First-principles data

Formula & Space group & Theory & Result \\
\hline
Ge$_{2}$CO$_{6}$ & C222, no. 21 & SevenNet-l3i5 (machine-learned potential) & conventional cell volume 241.7 Å³; number of atoms in the cell 18 \\
La$_{8}$RuIr$_{5}$ & I-4, no. 82 & r2SCAN & conventional cell volume 722.7 Å³; number of formula units Z 2 \\